Within DFT-r2SCAN, ordered Cs₀.₅Na₀.₅S (Imm2, #44) is found to have a computed band gap of 2.0 eV.
PbZn₃S₄ (P4̄3m, #215) was studied in evGW0@PBEsol, where its computed band gap equals 1.8 eV.
Within DFT-r2SCAN, PbSnSeTe (P4mm, #99) (+3% uniaxial strain along [001]) is found to have a computed band gap of 0.2 eV.
CsHgBeF6 (C2) was studied in DFT-r2SCAN, where its computed band gap equals 0.8 eV.
Within DFT-HSE06, CaY₂Po₄ (P2/m, #10) is found to have a computed band gap of 0.9 eV.
A random alloy of In0.378Ga0.622As (F-43m) was studied in DFT-HSE06, where its computed band gap equals 0.9 eV.
A random solid solution of (BiₓLa₁₋ₓ)₂O₂Te (x = 0.75) (I4/mmm, #139) was studied in DFT-HSE06, where its computed band gap equals 1.1 eV.
Within DFT-HSE06, Mg₂MnGaN₄ (Pmn2₁, #31) is found to have a computed band gap of 1.6 eV.